CaCu2Si2Y (space group P-3m1, #164) was studied in DFT (r2SCAN), where its absorption of a small sphere in water (400 to 700 nm) equals 33 μm²/μm³ and its absorption of a small sphere in water (700 to 1350 nm) equals 5.0 μm²/μm³.
B2F8Ta (space group C2/m, #12) was studied in OFR2, where its density of states within about 0.4 eV of the Fermi level equals 0.525 states/eV per atom.